CoPtNi2 (P2/m) / PBE (remark: another spin order may be lower) / net magnetic moment: 3.46 μB/formula unit
Cu$_{2}$SnSiO$_{6}$ (#25) / v2-sregTM (remark: not the ground state) / magnetic moment: 2.0 μB/formula unit
strontium squarate (#83) / r2SCAN+rVV10 / total spin moment: 0.00 μB per formula unit
sodium nickel oxide (Na$_{2}$Ni$_{3}$O$_{5}$) (#2) / r2SCAN+U / net moment: 0.00 μB/formula unit
tantalum platinum silicide (TaPtSi) (#11) / PBE / net moment: 0.00 μB/formula unit
manganese titanium niobium phosphide (Mn$_{3}$Ti$_{2}$NbP$_{6}$) (#162) / BLYP (remark: another spin order may be lower) / magnetic moment per formula unit: 7.05 μB
lead chromium fluoride (PbCrF$_{6}$) (#166) / optB88-vdW+U (remark: another spin order may be lower) / magnetic moment per formula unit: 2.0 μB
PKU-5 (Al4B6O15) / r2SCAN / magnetic moment: 0.00 μB/formula unit
scandium hafnium ruthenium silicide (ScHf$_{2}$Ru$_{3}$Si$_{3}$) (#38) / r2SCAN+rVV10 / magnetic moment per formula unit: 0.00 μB
cadmium chromium oxide (Cd$_{2}$Cr$_{3}$O$_{8}$) (#2) / r2SCAN+U / magnetic moment: 6.00 μB/formula unit
BaTa2O3(AsO4)2 (R-3m) / r2SCAN / magnetic moment: 0.00 μB per formula unit
Na2MgBr4 (Pbam) / r2SCAN+rVV10 / magnetic moment: 0.00 μB per formula unit
tungsten manganese boride (WMn$_{3}$B$_{4}$) (#6) / r2SCAN / magnetic moment: 7.18 μB per formula unit
Ba2BiO2(AsO4) (Cmc21) / HSE06 / total magnetic moment per formula unit: 0.00 μB
magnesium ruthenium hydride (MgRuH$_{8}$) (#82) / r2SCAN+rVV10 / net moment: 0.00 μB/formula unit
Cs$_{2}$HfWB$_{2}$O$_{9}$ (#19) / r2SCAN / total spin moment per formula unit: 0.00 μB